DFT results

- SrPdF6 [R-3]: r2SCAN convex hull distance ΔE_hull 0.0 meV atom⁻¹, E_coh per atom 3.97 eV atom⁻¹, crystal density 5.05 g/cm3
- BiCdFeO4 [Cmcm]: r2SCAN+U convex hull distance ΔE_hull 107 meV atom⁻¹, crystal density 7.09 g/cm3, formation energy with SOC -1.301 eV atom⁻¹
- YBi2NiO6 [R3, No. 146]: r2SCAN+U convex hull distance ΔE_hull 143 meV atom⁻¹, crystal density 7.87 g/cm3, formation energy with SOC -1.724 eV atom⁻¹
- KNaSiF6 [Pnma, No. 62]: r2SCAN convex hull distance ΔE_hull 6 meV atom⁻¹, E_coh per atom 4.69 eV atom⁻¹, crystal density 2.80 g/cm3
- Ba2SmInSe5 [Cmc2_1, No. 36]: r2SCAN+rVV10 (remark: 4f levels left out) convex hull distance ΔE_hull 0.0 meV atom⁻¹, crystal density 5.73 g/cm3
- BiHg2I2 [P-1]: r2SCAN+rVV10 convex hull distance ΔE_hull 14 meV atom⁻¹, E_coh per atom 1.65 eV atom⁻¹, crystal density 7.96 g/cm3, formation energy with SOC -0.231 eV atom⁻¹
- CaPdIO6 [P-31c]: r2SCAN convex hull distance ΔE_hull 29 meV atom⁻¹, E_coh per atom 3.82 eV atom⁻¹, crystal density 5.17 g/cm3, formation energy with SOC -1.092 eV atom⁻¹
- Zn3Al2Te6 [R3]: r2SCAN+rVV10 convex hull distance ΔE_hull 19 meV atom⁻¹, E_coh per atom 3.03 eV atom⁻¹, crystal density 5.15 g/cm3, formation energy with SOC -0.517 eV atom⁻¹
- Ba6As3Br2Cl [P-3m1, No. 164]: r2SCAN+rVV10 convex hull distance ΔE_hull 0.0 meV atom⁻¹, E_coh per atom 4.17 eV atom⁻¹, crystal density 4.61 g/cm3
- C24H24FeN6O2Se2 [P-1]: r2SCAN+rVV10 convex hull distance ΔE_hull 230 meV atom⁻¹, E_coh per atom 4.91 eV atom⁻¹, crystal density 1.75 g/cm3
- Na2Mn3Br6Cl2 [R-3m, No. 166]: r2SCAN+U+rVV10 convex hull distance ΔE_hull 30 meV atom⁻¹, crystal density 3.56 g/cm3
- Rb3Mn2Br2Cl5 [I4/mmm]: r2SCAN+U+rVV10 convex hull distance ΔE_hull 0.0 meV atom⁻¹, crystal density 3.43 g/cm3
- Cs2PbPoSe [P2_1/m, No. 11]: r2SCAN+rVV10 convex hull distance ΔE_hull 12 meV atom⁻¹, E_coh per atom 2.92 eV atom⁻¹, crystal density 5.14 g/cm3, formation energy with SOC -0.918 eV atom⁻¹
- NaCoZrSe3 [P2_1/m, No. 11]: r2SCAN convex hull distance ΔE_hull 16 meV atom⁻¹, E_coh per atom 4.38 eV atom⁻¹, crystal density 5.01 g/cm3
- Li3CuNp2Se6 [C2/m, No. 12]: r2SCAN convex hull distance ΔE_hull 59 meV atom⁻¹, E_coh per atom 4.05 eV atom⁻¹, crystal density 6.43 g/cm3
- MgCoSnO4 [Imma, No. 74]: r2SCAN+U convex hull distance ΔE_hull 6 meV atom⁻¹, crystal density 5.40 g/cm3, formation energy with SOC -2.062 eV atom⁻¹
- Ga2VBr2Cl6 [P-3, No. 147]: r2SCAN+U+rVV10 convex hull distance ΔE_hull 41 meV atom⁻¹, crystal density 2.71 g/cm3
- Fr2Ag2ZrTe4 [C222, No. 21]: r2SCAN+rVV10 convex hull distance ΔE_hull 0.0 meV atom⁻¹, crystal density 6.29 g/cm3, formation energy with SOC -0.906 eV atom⁻¹
- KTl(CN)4 [I4_1/a, No. 88]: r2SCAN convex hull distance ΔE_hull 493 meV atom⁻¹, E_coh per atom 4.92 eV atom⁻¹, crystal density 2.79 g/cm3, formation energy with SOC 0.337 eV atom⁻¹
- CsLiLaCl5 [C2/c]: r2SCAN+rVV10 convex hull distance ΔE_hull 89 meV atom⁻¹, E_coh per atom 4.13 eV atom⁻¹, crystal density 2.85 g/cm3
- Cs2Na2ZrTe4 [C222, No. 21]: r2SCAN+rVV10 convex hull distance ΔE_hull 32 meV atom⁻¹, E_coh per atom 3.39 eV atom⁻¹, crystal density 3.95 g/cm3, formation energy with SOC -1.178 eV atom⁻¹
- Na2LiNpCl8 [P2/m, No. 10]: r2SCAN+U convex hull distance ΔE_hull 102 meV atom⁻¹, crystal density 2.90 g/cm3
- Li4Am(BO3)2 [P4_2/mnm, No. 136]: r2SCAN convex hull distance ΔE_hull 30 meV atom⁻¹, E_coh per atom 5.44 eV atom⁻¹, crystal density 4.68 g/cm3, formation energy with SOC -2.509 eV atom⁻¹
- K2Zn2TeO6 [C2/m, No. 12]: r2SCAN convex hull distance ΔE_hull 2 meV atom⁻¹, E_coh per atom 3.76 eV atom⁻¹, crystal density 4.69 g/cm3, formation energy with SOC -1.578 eV atom⁻¹